Simulation summary

Formula	Space group	Method	Energy difference ΔE with respect to the Pca21 phase [meV/atom]
orthorhombic CoPS	Pmn2₁	WC	14.38